Q: What does r2SCAN + spin-orbit coupling give for tetragonal Ir9RuMn2 [#123]?
A: The orbital moments (spins along c, Mn) is 0.070 μB and the orbital moments (spins along a, Mn) is 0.081 μB.

Task: estimate the r2SCAN + spin-orbit coupling result for tetragonal Ga2NiFe [#123].
Answer: orbital moments (spins along c, Ni) 0.014 μB and orbital moments (spins along a, Ni) 0.010 μB

Q: What does r2SCAN + spin-orbit coupling give for tetragonal Ga2CuIr4Ni [#123]?
A: The orbital moments (spins along c, Ir) is 0.040 μB, the orbital moments (spins along c, Cu) is -0.014 μB and the orbital moments (spins along a, Cu) is -0.005 μB.

Task: estimate the r2SCAN + spin-orbit coupling result for hexagonal Al3CoTi2 [#194].
Answer: orbital moments (spins along c, Ti) -0.003 μB, orbital moments (spins along c, Co) 0.043 μB, orbital moments (spins along a, Ti) -0.007 μB and orbital moments (spins along a, Co) 0.038 μB